PBE+U run on monoclinic Fe3MnP4O16 (Pm, monoclinic) finished: unit-cell volume = 287.0 Å³, number of atoms in the cell = 24, volume per atom = 11.96 Å³
r²SCAN+rVV10 run on orthorhombic Ag2Li3 (Cmcm, orthorhombic) finished: unit-cell volume (Z = 4) = 319.6 Å³
DFT-r2SCAN run on rhombohedral SnAlGaNaAs3 (R3m, rhombohedral) finished: unit-cell volume (hexagonal axes, 21 atoms) = 544.1 Å³
MACE-MPA-0 (machine-learned potential) run on trigonal Fe4LiNaO6 (P-3m1, trigonal) finished: unit-cell volume = 128.1 Å³, number of formula units Z = 1, volume per atom = 10.67 Å³
DFT-PBE run on monoclinic SiHfCN (Cm, monoclinic) finished: unit-cell volume = 178.6 Å³, number of formula units Z = 4
PBEsol+D3(BJ) run on trigonal AlIn2P2As (P3m1, trigonal) finished: unit-cell volume (6 atoms) = 142.8 Å³, volume per atom = 23.79 Å³
DFT-PBEsol run on monoclinic InGaN2 (Cm, monoclinic) finished: unit-cell volume = 267.3 Å³, number of formula units Z = 6
DFT-PBEsol run on orthorhombic Nb2HfB4 (Immm, orthorhombic) finished: unit-cell volume = 148.1 Å³, number of atoms in the cell = 14
r²SCAN+rVV10 run on PtCo5 (P-62m) finished: unit-cell volume = 68.67 Å³, number of formula units Z = 1
r²SCAN+rVV10 run on orthorhombic La2BaGeSe2 (Cmcm, orthorhombic) finished: unit-cell volume = 727.4 Å³, number of atoms in the cell = 24
EAM (force field) run on orthorhombic CuAg4 (Fmmm, orthorhombic) finished: unit-cell volume (20 atoms) = 324.9 Å³, volume per atom = 16.25 Å³
r²SCAN+rVV10 run on orthorhombic NaSbO4H2 (Pnc2, orthorhombic) finished: unit-cell volume (Z = 2) = 156.2 Å³